Computed values

- Sc6Ni2Rh (Immm): r²SCAN atomic volume 18.9 Å3/atom
- CaN₆Sc₂Zr₃ (C2/m): r²SCAN Sc quadrupolar coupling constant C_Q (absolute value) 1.17 MHz, highest pure quadrupole resonance frequency of scandium 0.227 MHz
- As₂CuZr (P4/nmm): r²SCAN intraband plasma frequency 4.38 eV, RMS Fermi velocity 5.43 ×10⁵ m/s, ρ_0λ product 15.9 ×10⁻¹⁶ Ω m², smallest principal plasma frequency 2.47 eV, ω_p,max 5.08 eV, figure of merit ρλ along the optimal transport axis 12.2 ×10⁻¹⁶ Ω m²
- FeS₈Ti₄ (C2/m), (201̄) surface: r²SCAN E_surf 0.37 J m⁻²
- O₂Pd (P3̄m1): r2SCAN+rVV10 band-gap shift per unit pressure -23.2 meV/GPa, computed band gap volume deformation potential 1.16 eV, computed dE_g^dir/d ln V 1.18 eV, K 50.1 GPa
- GeNi₂Zn (Fm3̄m): r²SCAN total magnetic moment per atom 0.00 μ_B/atom
- AgInTe2 (P-4m2): r²SCAN (remark: doubtful: two programs disagree under PBEsol) phonon thermal conductivity κ_ph in the plane normal to c at 300 K 2.529 W m⁻¹ K⁻¹ [measured: AgInTe2 (chalcopyrite, I-42d): thermal conductivity 1.55 W/(m K)]
- Mg4TaPd5 (P4/mmm): r²SCAN shear modulus μ 55.0 GPa, Young's modulus E 143 GPa, Poisson's ratio (μ) 0.30, density 8.56 g/cc, K 120 GPa, universal anisotropy index A^U 0.75
- CrMn₃S₆ (R3̄): r²SCAN saturation magnetisation μ_0M_s 0.96 T, P(E_F) 100 %
- Al₂BaIrMg (P4/mmm): r²SCAN lightness in the CIE L*a*b* color space 72, CIELAB red-green coordinate a* -2, CIELAB b* -2, CIELAB chroma C* 3
- Pd₂PtSn (P4/mmm): r²SCAN Pd 4d PDOS at E_F (states/eV/Pd atom) 0.20, Pt 5d PDOS at E_F (states/eV/Pt atom) 0.31, Sn 5s PDOS at E_F (states/eV/Sn atom) 0.001, Sn 5p PDOS at E_F (states/eV/Sn atom) 0.049
- Hg₂STe₄Zn₃ (R3m): PBEsol lowest zone-center optical phonon frequency (negative if imaginary) 18.03 cm-1